Compound & Theory & μ$_{p}$ at 900 K from AMSET [cm²/Vs] & Maximum p-type power factor at 900 K from AMSET [μW/(cm K²)] & Seebeck coefficient calculated with AMSET at 900 K and a hole concentration of 10¹⁹ cm⁻³ [uV/K] & Dimensionless figure of merit at 900 K, optimized over hole concentration, for an assumed phonon thermal conductivity & AMSET hole mobility along the second-best axis at 900 K [cm²/Vs] & 1/τ$_{POP}$ (holes, pure crystal, 900 K) [per ps] \\
\hline
natisite-type TiNa$_{2}$GeO$_{5}$ & AMSET without the carriers' screening of phonons (r2SCAN's bands fitted to HSE06's, with spin-orbit coupling) & 0.0 & 1.2 & 557 & 0.10 & 0.0 & 1628.9 \\